At the r2SCAN+rVV10 level, the (001) face of C2H2AgClN2S2 (space group No. 19) (outermost layer H, subsurface N) shows a change in distance of the outermost H atoms from the slab midplane on relaxation of 0.04 Å.
At the r2SCAN level, the (11-20) surface of PbPtF6 (space group R-3m) (ending in 2 F over PbPtF2) shows a change in distance of the outermost F atoms from the slab midplane on relaxation of 0.02 Å.
At the r2SCAN level, the (100) face of Tb3Ru2Ge3 (space group No. 63) (outermost layer Tb3Ru2Ge3, subsurface Tb3Ru2Ge3) shows a change in distance of the outermost Ru atoms from the slab midplane on relaxation of -0.13 Å.
According to r2SCAN, the (0001) face of BiScMoO6 (space group No. 163) (outermost layer half a layer of Bi, subsurface 3 O) has a change in distance of the outermost Bi atoms from the slab midplane on relaxation of -0.33 Å.
At the r2SCAN level, the (100) face of Y5Pd2In4 (space group No. 55) (outermost layer Y, subsurface In) shows a change in distance of the outermost Y atoms from the slab midplane on relaxation of -0.36 Å.
At the r2SCAN level, the (11-1) surface of Ca2Pd2In (space group C2/c) (ending in In over Ca) shows a change in distance of the outermost In atoms from the slab midplane on relaxation of -0.05 Å.
According to r2SCAN, the (0001) surface of Zr2CO (space group R-3m) (ending in half a plane of O over Zr) has a change in distance of the outermost O atoms from the slab midplane on relaxation of -0.32 Å.
At the r2SCAN level, the (10-11) face of L11 PtAg (outermost layer half a layer of Pt, subsurface Ag) shows a change in distance of the outermost Pt atoms from the slab midplane on relaxation of -0.45 Å.
At the r2SCAN level, the (100) face of Nb5AlSn2 (space group No. 140) (outermost layer Nb, subsurface Sn) shows a change in distance of the outermost Nb atoms from the slab midplane on relaxation of -0.41 Å.
According to r2SCAN+rVV10, the (-112) face of ordered GeSe0.25S0.75 (space group No. 2) (outermost layer 2 S, subsurface Se) has a change in distance of the outermost S atoms from the slab midplane on relaxation of -0.07 Å.
At the r2SCAN level, the (100) surface of Ta4NiP (space group P4/mcc) (ending in half a plane of P over Ta) shows a change in distance of the outermost P atoms from the slab midplane on relaxation of -0.11 Å.
At the r2SCAN level, the (010) face of EuAuIn2 (space group No. 63) (outermost layer Eu, subsurface 2 In) shows a change in distance of the outermost Eu atoms from the slab midplane on relaxation of -0.14 Å.